First-principles data

compound, symmetry, method, result
rhombohedral NaHF2(01-12)/monoclinic InTaO4(010) interface, -, r²SCAN+rVV10, interfacial work of separation 0.617 J m⁻²; shortest distance across the interface 2.19 Å; interface dipole potential -0.914 eV
ZrBe3, R-3m, DFT (r2SCAN), V/N 11.9 Å3/atom
orthorhombic Ni14RuCu intermetallic, "Amm2, orthorhombic", r²SCAN + spin-orbit coupling, spin magnetization μ₀M 0.77 T
monoclinic Cl8O2Se2Sn, "C2/c, monoclinic", r²SCAN+rVV10, hole effective mass along a direction 4° from [10−1] 2.6 m₀; hole effective mass along [010] 7.7 m₀; hole effective mass mh* at 24° from the (100) normal 8.3 m₀